Simulation summary

MgZnSe2 in P3m1, +1% biaxial strain in the (0001) plane; DFT-PBEsol; lowest optical phonon at the zone centre (negative if imaginary): 48.56 cm⁻¹; mean lattice thermal conductivity at 300 K: 10.16 W/(m K); lattice thermal conductivity across the c axis at 300 K: 10.67 W/(m K); lattice thermal conductivity along the c axis at 300 K: 9.156 W/(m K); mean lattice thermal conductivity at 300 K with a single isotope of each element: 10.72 W/(m K)